Simulation summary

| formula | space group | system | theory | remark | average electron effective mass [mₑ] |
|---|---|---|---|---|---|
| C9H8AgN5O3S2 | P21 | - | r2SCAN+rVV10 | - | 17.00 |
| lithium calcium bromide LiCaBr<sub>3</sub> | P2<sub>1</sub>/m, no. 11 | - | r2SCAN+rVV10 | - | 0.91 |
| calcium vanadium oxide Ca<sub>3</sub>V<sub>2</sub>O<sub>8</sub> | C2/m, no. 12 | -2.25% [010] uniaxial strain | HLE16 | doubtful | 3.22 |
| CsBaSbBr<sub>6</sub> | P312, no. 149 | - | MS-PBEl | - | 1.63 |
| C<sub>7</sub>H<sub>3</sub>O<sub>2</sub>N<sub>2</sub>Cl | P-1, no. 2 | - | r2SCAN+rVV10 | - | 16.00 |
| lead zinc chloride PbZnCl<sub>4</sub> | I4<sub>1</sub>/amd, no. 141 | - | r2SCAN+rVV10 | - | 1.20 |
| gadolinium tungsten oxide Gd<sub>2</sub>W<sub>2</sub>O<sub>9</sub> | P2<sub>1</sub>/c, no. 14 | - | r2SCAN | - | 4.80 |
| Ag2USb2S6 | C2/m | - | r2SCAN | - | 11.00 |
| AgIn<sub>2</sub>SbTe<sub>2</sub> | I-4m2, no. 119 | - | r2SCAN+rVV10 | - | 0.04 |
| Na3Sc2(BO3)3 | R-3c | - | r2SCAN | - | 0.63 |
| Nb<sub>2</sub>SbO<sub>7</sub>F | Cmmm, no. 65 | - | r2SCAN | - | 0.37 |
| thallium cadmium vanadium oxide TlCdVO<sub>4</sub> | P2<sub>1</sub>/m, no. 11 | - | r2SCAN+rVV10 | - | 2.20 |
| yttrium silver selenide YAgSe<sub>2</sub> | P2/m, no. 10 | - | rMS-RPBEl | doubtful | 0.51 |
| Na<sub>4</sub>WO<sub>2</sub>N<sub>2</sub> | P-1, no. 2 | - | r2SCAN | - | 0.69 |
| lanthanum tin tantalum oxide LaSn<sub>2</sub>TaO<sub>6</sub> | Fm-3m, no. 225 | - | PBEsol | - | 0.26 |
| Rb3K2AuSb2 | R-3m | - | HSE06 | - | 0.20 |